| formula | symmetry | case | theory | remark | result |
|---|---|---|---|---|---|
| Ca2CdBi2 | Cmc21 | Hg substituting for Cd, 1 in 6 | r²SCAN | - | lattice parameter a 4.726 Å; unit cell dimension b 17.79 Å; cell length c 7.490 Å; ⟨d⟩ from the doped site to its 4 NNs 2.993 Å; relative change in volume per atom -0.102 % |
| Pt₁₄PdMg | #123 | - | r²SCAN | - | reflectivity (450 nm) 68 %; reflectivity (550 nm) 76 %; reflectivity (633 nm) 79 %; reflectivity (650 nm) 79 % |
| sodium hexachloropalladate (Na₂PdCl₆) | #148 | - | rVV10 | - | C33 26.16 GPa; C44 10.63 GPa; Poisson's ratio from the Hill-averaged bulk and shear moduli 0.303 |
| As₂Te₃(001) [C2/m]/InSe(0001) [P6₃/mmc] interface | - | - | r²SCAN+rVV10 | - | ideal work of separation 0.26 J/m²; minimum interfacial distance 3.34 Å; interface dipole Δ 0.01 eV |
| Mg2Ti3Pt23 | P4mm | - | r²SCAN | - | modulus of rigidity (G) 93 GPa; E 248 GPa |
| ScYLa₂O | #123 | - | r²SCAN+rVV10 | - | unscreened Drude plasma energy 3.76 eV; lowest of the three principal unscreened plasma energies 3.65 eV; energy of the lowest plasmon mode 9.31 eV; LSPR quality factor −ε′/ε″ (λ = 633 nm) 0.44; solar absorptivity of the opaque material 37 %; VLT (10 nm film) 28 % |
| Mg₃SSeTe | #8 | - | GGA-PBEsol | without LO-TO splitting | highest-frequency Γ mode without LO–TO splitting 327 1/cm |
| CsTlPb2Cl6 | Amm2 | - | HSE06 | - | calculated minimum vertical gap between the valence and conduction bands 3.21 eV; calculated E_g^SOC 2.17 eV; calculated SOC-corrected minimum direct gap 2.17 eV |
| Ga₅PtRu₄ | #123 | - | HSE06 | - | density of states N(E) averaged over approximately E_F ± 0.2 eV 0.397 states/eV per atom; shear modulus (VRH average) 95.35 GPa; Hill-averaged Young's modulus 250.2 GPa; C11 334.4 GPa; C12 181.1 GPa; C13 147.9 GPa |
| In₂AgAsS₂ | #119 | - | r²SCAN+rVV10 | - | bulk modulus 61 GPa |
| monoclinic HfO2 | P21/c | interstitial Li | HSE06 | further charges may be stable | zero-phonon line for hole capture in charge state 0 5.40 eV; reorganization energy for hole capture by the q = 0 defect 0.87 eV; mean phonon energy ħω for hole capture at q = 0 66 meV; lower-bound Huang-Rhys factor for capture of a hole by the defect with charge 0 13.3; classical nonradiative hole-trapping barrier (defect charge 0 before capture) 5.87 eV; emission peak energy for radiative hole capture in charge state 0 4.53 eV |
| InSnBi2 | Fm-3m | - | r²SCAN+rVV10 | - | NN In–Bi separation 3.34 Å; NN Sn–Bi separation 3.34 Å |